Simulation summary

α-Ga4GeO8 in C2/m, at 600 K
functional: r2SCAN
median speed of the phonons responsible for heat conduction along the hardest heat-flow direction: 2.6 km s⁻¹
median τ of heat-carrying phonons along the direction of lowest κ: 7.9 ps

Sc2Ir3Ge in R-3m
functional: r2SCAN
N(E_F): 0.61 per eV per atom

Th(C2O4)2·2H2O in C2/c
functional: r²SCAN+rVV10
bulk modulus: 43 GPa

zirconium arsenide (Zr7As4) in C2/m
functional: PBEsol
root-mean-square Fermi velocity: 0.21 ×10⁶ m/s
electron–phonon coupling-weighted log-average phonon energy ħω_log: 16 meV
Allen–Dynes root-mean-square phonon frequency ω_2: 19 meV
Eliashberg function moment 2∫ω α²F(ω) dω: 160 meV²
phonon energy at 50% of the integrated e-ph coupling strength λ: 17 meV
phonon cutoff energy: 36 meV

Ca-Ni-Sn compound Ca2Ni3Sn5 in Ibam
functional: r2SCAN
unscreened plasma frequency: 3.38 eV
rms band velocity at the Fermi level: 4.87 ×10⁵ m/s
figure of merit ρ_0λ: 22.4 ×10⁻¹⁶ Ω m²
lowest plasma frequency ω_p: 3.32 eV
largest principal plasma frequency: 3.45 eV
ρ_0λ along the best axis: 21.7 ×10⁻¹⁶ Ω m²

TlBa2AgTe3 in Cmce
functional: r²SCAN+rVV10
volumetric mass density: 6.16 g/cm3
E_coh: 3.74 eV/atom

cesium chromium neptunium sulfide (Cs2CrNp2S6) in C2/m
functional: r²SCAN+rVV10
spontaneous magnetization: 0.36 T

ZrPt2S2Se4 in C2/m, in the ZrSn2S2Se4 lattice
functional: rVV10
lowest optical phonon frequency at Γ (imaginary shown as negative): -57.72 cm⁻¹

chromium diboride in R-3m
functional: r2SCAN
DOS within ~0.2 eV of E_F: 0.369 states/eV per atom

Cu6ZnAl5 in Immm
functional: r2SCAN
real dielectric function ε_1(633 nm): -13
imaginary part of the dielectric function at 633 nm: 39

Mn-Fe-In compound MnFe3In4 in P4/mmm
functional: r²SCAN+rVV10
remark: doubtful: it relaxed to a cell whose proportions differ from the given one's by over 8%
DOS within ~0.2 eV of E_F: 0.439 states/eV per atom
DOS spin polarization near E_F: -32.48 %
G_VRH: 46.95 GPa
isotropic Young's modulus in the Voigt–Reuss–Hill (VRH) scheme: 120.7 GPa
elastic tensor component C11: 188.4 GPa
elastic tensor component C12: 54.54 GPa

C17H16F2O2 in P-1
functional: r²SCAN+rVV10
nearest-neighbour bond length d(H–O): 1.02 angstrom
nearest-neighbour bond length d(C–H): 1.08 angstrom
nearest-neighbour bond length d(C–O): 1.23 angstrom
nearest-neighbour bond length d(C–F): 1.35 angstrom
C–C nearest-neighbor distance: 1.38 angstrom

Cs2RbSrBr5 in Immm
functional: r²SCAN+rVV10 shifted to the HSE06 gap
refractive index n along [100] at λ = 589 nm: 1.65
refractive index along the b axis at 589 nm: 1.64
refractive index along the c axis at 589 nm: 1.66

LaInTe2 in Amm2, electrons
functional: HSE06 + spin-orbit coupling
Seebeck coefficient at 900 K and a carrier concentration of 1e+18 cm⁻³: -126 μV/K
Seebeck coefficient at 900 K and a carrier concentration of 1e+19 cm⁻³: -289 μV/K
Seebeck coefficient at 900 K and a carrier concentration of 1e+20 cm⁻³: -206 μV/K
Seebeck coefficient at 900 K and a carrier concentration of 1e+21 cm⁻³: -91 μV/K

double perovskite Sr2ScTaO6 in P2_1/c, Li_Sr center
functional: r²SCAN with HSE06 band edges
emission bandwidth at 300 K for electron capture by a center of charge 0: 0.68 eV

ytterbium ruthenium germanide (YbRu2Ge2) in I4/mmm
functional: r2SCAN
electric field gradient V_zz at Ru: 5.97 ×10²¹ V/m²
η_Q(Ru): 0.03
Ru quadrupolar coupling constant C_Q (absolute value): 66.4 MHz
highest pure quadrupole resonance frequency of ruthenium: 19.9 MHz
electric field gradient V_zz at Ge: 7.26 ×10²¹ V/m²
η_Q(Ge): 0.00